{"formula": "Pd3Pt3Ag2", "sg": "C2/m", "xc": "r2SCAN", "elastic modulus c46 [GPa]": -2.3}
{"formula": "VWCoIr", "sg": "Pmmm", "xc": "r2SCAN", "elastic modulus c11 [GPa]": 319, "elastic modulus c12 [GPa]": 212, "elastic modulus c13 [GPa]": 229, "elastic modulus c22 [GPa]": 457, "elastic modulus c23 [GPa]": 220, "elastic modulus c33 [GPa]": 376}
{"formula": "Nb6SbTe", "sg": "Pm-3", "xc": "r2SCAN", "elastic modulus c11 [GPa]": 336, "elastic modulus c12 [GPa]": 103, "elastic modulus c44 [GPa]": 79.1}
{"formula": "HfWSi", "sg": "Pnma", "xc": "r2SCAN", "elastic modulus c11 [GPa]": 350, "elastic modulus c12 [GPa]": 182, "elastic modulus c13 [GPa]": 108, "elastic modulus c22 [GPa]": 280, "elastic modulus c23 [GPa]": 139, "elastic modulus c33 [GPa]": 413}
{"formula": "BaFeSn2F8", "sg": "P-1", "xc": "r2SCAN+U", "elastic modulus c45 [GPa]": 1.1, "elastic modulus c46 [GPa]": 0.3, "elastic modulus c56 [GPa]": -0.4}
{"formula": "BiRuTe", "sg": "P21/c", "xc": "r2SCAN", "elastic modulus c46 [GPa]": -20.1}
{"formula": "LTO La2NiO4", "xc": "r2SCAN+U", "elastic modulus c11 [GPa]": 222, "elastic modulus c12 [GPa]": 102, "elastic modulus c13 [GPa]": 98.8, "elastic modulus c22 [GPa]": 267, "elastic modulus c23 [GPa]": 107, "elastic modulus c33 [GPa]": 179}
{"formula": "EuBS3O12", "sg": "C2/c", "xc": "r2SCAN", "elastic modulus c44 [GPa]": 28.7, "elastic modulus c55 [GPa]": 25.8, "elastic modulus c66 [GPa]": 41.4, "elastic modulus c15 [GPa]": -5.9, "elastic modulus c25 [GPa]": -6.8, "elastic modulus c35 [GPa]": -8.8}
{"formula": "La2Au4ZnGe3", "sg": "P-4m2", "xc": "r2SCAN", "elastic modulus c11 [GPa]": 158, "elastic modulus c12 [GPa]": 54.7, "elastic modulus c13 [GPa]": 87.7, "elastic modulus c33 [GPa]": 138, "elastic modulus c44 [GPa]": 46.2, "elastic modulus c66 [GPa]": 30.7}
{"formula": "L11 NiCu", "sg": "R-3m", "xc": "r2SCAN", "elastic modulus c11 [GPa]": 337, "elastic modulus c12 [GPa]": 135, "elastic modulus c13 [GPa]": 111, "elastic modulus c33 [GPa]": 353, "elastic modulus c44 [GPa]": 65.1, "elastic modulus c14 [GPa]": -35.2}
{"formula": "tin(II) phosphite", "sg": "Cc", "xc": "r2SCAN+rVV10", "elastic modulus c46 [GPa]": -0.7}
{"formula": "AuGa", "sg": "Pnma", "xc": "r2SCAN", "elastic modulus c11 [GPa]": 125, "elastic modulus c12 [GPa]": 93.9, "elastic modulus c13 [GPa]": 88.9, "elastic modulus c22 [GPa]": 100, "elastic modulus c23 [GPa]": 92.1, "elastic modulus c33 [GPa]": 147}
{"formula": "NaZn(CO3)(OH)", "sg": "Pc", "xc": "r2SCAN", "elastic modulus c46 [GPa]": 7.3}
{"formula": "K2As3", "sg": "Fmmm", "xc": "r2SCAN+rVV10", "elastic modulus c44 [GPa]": 10.6, "elastic modulus c55 [GPa]": 5.3, "elastic modulus c66 [GPa]": 13.4}
{"formula": "Y2Ir2Cu", "sg": "Immm", "xc": "r2SCAN", "elastic modulus c11 [GPa]": 184, "elastic modulus c12 [GPa]": 121, "elastic modulus c13 [GPa]": 83.0, "elastic modulus c22 [GPa]": 211, "elastic modulus c23 [GPa]": 88.5, "elastic modulus c33 [GPa]": 207}
{"formula": "La3Ir2In3", "sg": "P-62m", "xc": "r2SCAN", "elastic modulus c11 [GPa]": 100, "elastic modulus c12 [GPa]": 66.2, "elastic modulus c13 [GPa]": 62.5, "elastic modulus c33 [GPa]": 98.1, "elastic modulus c44 [GPa]": 36.3}